Calculated properties

- Ca2SSe (P4/mmm): r²SCAN energy above the hull (EAH) 16 meV atom⁻¹, cohesive energy 4.79 eV/atom, theoretical density 3.22 g/cm3
- GaIn4Zn (I422): r²SCAN product of resistivity and electron mean free path along the least favourable axis 9.26 ×10⁻¹⁶ Ω m²
- AlCd3CuTe5 (P1): r2SCAN+rVV10 theoretical density 5.65 g/cm3, E_compound − E_competing phases 8 meV atom⁻¹, cohesive energy 2.90 eV/atom
- Y2Pd5Ag (I4/mmm): r²SCAN E_form -0.81 eV/atom
- Mg2MnSnO6 (R3): r2SCAN+U net spin moment 0.30 μB per atom
- AuSeY2 (Cmcm): r²SCAN shear modulus 38.9 GPa, Young modulus 101 GPa, Poisson's coefficient ν 0.30, theoretical density 7.80 g/cm3, bulk modulus B 84.2 GPa, universal elastic anisotropy (A_U) 1.6
- P4SiSnZn2 (I-4): LDA calculated minimum direct energy gap 1.429 eV
- Pt3RhSn2 (Pmc21): r²SCAN calculated VBM–CBM gap 0.00 eV
- InMnNi6 (P4/mmm), on the lattice of MnPd6In: GGA-PBEsol average nearest-neighbor distance ⟨d_NN⟩ 2.673 angstrom, mean Ni-site bond distance (CN = 12) 2.766 angstrom
- germanium diphosphide (Pa-3): HSE12s near-Fermi-level density of states (DOS, window half-width ≈ 0.4 eV) 0.166 states/eV per atom
- Ge5SiTaTi2 (C2): PBEsol+DMFT maximum dynamically screened moment of a d shell in the paramagnetic state 0.100 μB, highest instantaneous on-site magnetic moment of the d electrons 1.631 μB, QP mass enhancement 1.081
- CaRuO3 (R-3c): r²SCAN unscreened Drude plasma energy 2.60 eV, lowest volume plasmon energy E_p 1.34 eV, energy width of the transparent range above the plasmon 0.41 eV, solar absorptivity of the opaque material 67 %, light transmittance τ_v of a 10 nm layer 69 %, width of the hyperbolic frequency range 0.00 eV
- melt-quenched amorphous HfSiO4, electrons trapped by the film itself, mean over sites: HSE (remark: this method missed its lab check; a learned potential made the glass) vertical (Franck–Condon) -1 → 0 transition level above the VBM 3.88 eV, vertical transition level (-1 → 0), depth below the conduction band minimum 2.06 eV, vertical (Franck–Condon) -2 → -1 transition level above the VBM 2.90 eV, vertical transition level (-2 → -1), depth below the conduction band minimum 3.04 eV
- Pd8Sb2Si (C2/m): r²SCAN (remark: metallic, and in good metals electrons carry most of the heat) K/G 5.82, longitudinal wave speed c_L 4.23 km/s, transverse sound velocity 1.58 km/s, average speed of sound 1.80 km/s, Debye temperature θ_D 212 K, glass limit of κ_lat 0.64 W/mK
- CuO8W2Y (P2/c), at 300 K: r²SCAN upper cut-off frequency enclosing 50% of the integrated spectral thermal conductivity κ(ω) 51 cm^-1, upper cut-off frequency enclosing 90% of the integrated spectral thermal conductivity κ(ω) 338 cm^-1
- (CH6N3)(BF4) (R3m): r2SCAN+rVV10 main component V_zz of the EFG tensor at B -0.26 ×10²¹ V/m², η_Q(B) 0.00, modulus of the boron nuclear quadrupole coupling e²Qq/h 0.259 MHz, highest nuclear quadrupole resonance frequency of boron 0.129 MHz, main component V_zz of the EFG tensor at N -8.63 ×10²¹ V/m², η_Q(N) 0.32